First-principles data

| compound | functional | result |
|---|---|---|
| cubic TaIr3(100) with a tetragonal NbAs(001) overlayer | r2SCAN+rVV10 | minimum distance across the interface d_min 2.44 Å |
| cubic C(110) with a monoclinic YNbO4(010) overlayer | r2SCAN+rVV10 | minimum distance across the interface d_min 1.45 Å |
| orthorhombic ScAlO3(001) with a hexagonal Nb3Te4(10-10) overlayer | r2SCAN+rVV10 | minimum distance across the interface d_min 2.14 Å; interface dipole (ID) 0.503 eV |
| tetragonal MgGeAs2(110) with a hexagonal Ta2GaC(0001) overlayer | r2SCAN+rVV10 | minimum distance across the interface d_min 2.55 Å; interface dipole (ID) 0.54 eV |
| tetragonal CuAlS2(101) with a hexagonal Ti2GaN(0001) overlayer | r2SCAN+rVV10 | minimum distance across the interface d_min 2.37 Å; interface dipole (ID) 0.428 eV |
| orthorhombic LaAsTe(101) with a hexagonal Yb3Si5(10-10) overlayer | r2SCAN+rVV10 | minimum distance across the interface d_min 3.07 Å; interface dipole (ID) -0.436 eV |
| rhombohedral As(0001) with a monoclinic Co2Al9(101) overlayer | r2SCAN+rVV10 | minimum distance across the interface d_min 2.22 Å |